Computed values

WMoO4 in P21/c by r²SCAN+U → unit cell volume (12 atoms) 140.8 Å³, volume per atom 11.73 Å³
Hf3BC2 in Cmcm by r²SCAN → unit cell volume (Z = 4) 306.2 Å³, volume per atom 12.76 Å³
TiTa2NbC4 in Cm by PBEsol → unit cell volume (16 atoms) 171.7 Å³
Zn2SnSe2S2 in C2 by r²SCAN → unit cell volume (14 atoms) 338.4 Å³
MnNiP in P-62m by r²SCAN → unit cell volume (9 atoms) 106.0 Å³
KInSe2 in I-42d by PBE+D3(BJ) → unit cell volume (16 atoms) 508.4 Å³
Ca2Ni3Sn in P63/mmc by r²SCAN → unit cell volume (12 atoms) 209.6 Å³
SnW2Se6 in C2/m by rVV10 → unit cell volume 429.6 Å³, number of formula units Z 2
Ca3Pd2Au2 in C2/m by r²SCAN → unit cell volume (14 atoms) 311.1 Å³
YNi3B2 in P6/mmm by r²SCAN → unit cell volume 66.18 Å³, number of formula units Z 1
NaPdH in P4/mmm by PBEsol → unit cell volume (Z = 1) 40.50 Å³
Ta3Cr3SiP2 in P-62m by r²SCAN → unit cell volume 120.1 Å³, number of atoms in the cell 9
cubic perovskite YRh3B by r²SCAN → unit cell volume (Z = 1) 73.06 Å³, volume per atom 14.61 Å³
SnSi4O9 in C2 by HSE06 → unit cell volume (28 atoms) 312.4 Å³, volume per atom 11.16 Å³
NaLaCr2O4 in P4/mmm by r²SCAN+U → unit cell volume 102.7 Å³, number of atoms in the cell 8
CuBi in Pmma by rev-vdW-DF2 → unit cell volume 174.7 Å³, number of formula units Z 4
Ba2SeO in P4/mmm by PBE → unit cell volume 121.8 Å³, number of atoms in the cell 4, volume per atom 30.44 Å³
Bi2Se in P-3m1 by PET-MAD-S 1.6 (machine-learned potential) → unit cell volume (Z = 4) 380.8 Å³, volume per atom 31.74 Å³
ZrNb2Te6 in C2/m by rVV10 → unit cell volume (Z = 2) 515.6 Å³
rutile GeO2 by r²SCAN → unit cell volume 55.86 Å³, number of formula units Z 2, volume per atom 9.310 Å³
Cs3Pu(PO4)2 in C2/m by r²SCAN → unit cell volume 516.9 Å³, number of atoms in the cell 28
MgLaZn2In in I-4m2 by r²SCAN+D4+SOC → unit cell volume (10 atoms) 222.6 Å³
Li3Bi in P63/mmc by PET-MAD-S 1.6 (machine-learned potential) → unit cell volume (8 atoms) 167.3 Å³
Zr3Pd2PtZn3 in P-62m by r²SCAN → unit cell volume 155.8 Å³, number of atoms in the cell 9
Na6SbSI in F-43m by r²SCAN+rVV10 → unit cell volume (36 atoms) 1045 Å³, volume per atom 29.02 Å³
GeSnO2 in Pmm2 by rev-vdW-DF2 → unit cell volume 258.2 Å³, number of formula units Z 4
K5NaAu2O2 in I4/mmm by MACE-MPA-0 (machine-learned potential) → unit cell volume 551.9 Å³, number of atoms in the cell 20
Rb2Sn2O3 in R-3m by r²SCAN+rVV10 → unit cell volume (hexagonal axes, 21 atoms) 475.0 Å³
PbPaNS2 in P4/nmm by r²SCAN+rVV10 → unit cell volume (Z = 2) 198.3 Å³
Lu3S2 in R-3m by PET-OMat-S (machine-learned potential) → unit cell volume (hexagonal axes, Z = 3) 332.1 Å³, volume per atom 22.14 Å³
Ag2ZnGeS2Se2 in Fmm2 by r²SCAN → unit cell volume (Z = 4) 738.1 Å³
GeI3 in R-3 by r²SCAN+D3(BJ) → unit cell volume (hexagonal axes) 1027 Å³, number of formula units Z 6